We ran r2SCAN on B1 Co1 Ga1 [Cmmm, no. 65] and found that its net magnetic moment is 0.00 μB per formula unit. We ran r2SCAN+U+rVV10 on Mn1 O3 Tc1 [P-1, no. 2] and found that its net magnetic moment per formula unit is 0.00 μB. We ran r2SCAN on Mn1 O10 P2 V2 [Fdd2, no. 43] (remark: another spin order may be lower) and found that its net moment is 7.01 μB per formula unit. When Ca12 O25 Te4 [P1, no. 1] is calculated with r2SCAN, the net moment per formula unit is 0.00 μB. When Mn2WO6 [P6322] is calculated with r2SCAN+rVV10, the total spin moment is 2.00 μB/formula unit. We ran r2SCANh on olivine-type MgAl2S4 and found that its total spin moment is 0.00 μB/formula unit. When Co3Zn2 [P41212] is calculated with r2SCAN, the net moment per formula unit is 5.01 μB. When SrNi2F6 [P-31m] is calculated with r2SCAN, the net moment is 4.00 μB/formula unit. We ran r2SCAN on Ga3 Mo1 Zr1 [Cm, no. 8] and found that its net magnetic moment is 0.00 μB per formula unit. When I4 Nb2 O3 [C2, no. 5] is calculated with HSE06+D3, the magnetic moment per formula unit is 0.00 μB. We ran r2SCAN on phenakite-type LiAlGeO4 and found that its net magnetic moment per formula unit is 0.00 μB. We ran r2SCAN+rVV10 on CdI2-type SiS2 [P-3m1] and found that its total magnetic moment per formula unit is 0.00 μB. We ran PBE on Ba3 Mo1 O6 [Fm-3m, no. 225] and found that its magnetic moment is 0.00 μB per formula unit. When La4 O4 Se3 [Amm2, no. 38] is calculated with r2SCAN, the total spin moment is 0.00 μB per formula unit. When Y2CuO4 [Cmce] is calculated with r2SCAN+rVV10, the total spin moment is 0.00 μB/formula unit. We ran PBEsol on Ca1 Er4 Pb4 S11 [C2/m, no. 12] (remark: 4f moments left out) and found that its total spin moment per formula unit is 0.00 μB. When Rb3CrH6 [Fm-3m] is calculated with PBEsol (remark: other calculations of this phase find no net moment), the total spin moment is 3.0 μB per formula unit. When rhombohedral NdOF is calculated with HSEsol (remark: other calculations of this phase find no net moment), the magnetic moment is 3.0 μB per formula unit. We ran LDA on Al2 Fe3 Si1 [P4/mmm, no. 123] (remark: doubtful: the result may owe much to the strain of another method's geometry; another spin order may be lower) and found that its net magnetic moment is 1.29 μB per formula unit. We ran r2SCAN on C4 Ca1 Li1 Sc2 [Immm, no. 71] and found that its magnetic moment per formula unit is 0.00 μB. When Co1 Pd4 [C2/m, no. 12] is calculated with r2SCAN+rVV10 (remark: doubtful: the cells may be in different spin or electronic states, so their differences needn't come from the stated change; another spin order may be lower), the magnetic moment is 3.34 μB per formula unit. When Cl3 In1 V1 [R-3, no. 148] is calculated with r2SCAN+U+rVV10, the magnetic moment is 0.00 μB/formula unit. We ran PBEsol on Ag2 Cr1 Ga1 O4 [C2/m, no. 12] and found that its total spin moment per formula unit is 0.00 μB. We ran r2SCAN on Al1 Be4 Co1 [P-6m2, no. 187] and found that its magnetic moment per formula unit is 0.00 μB.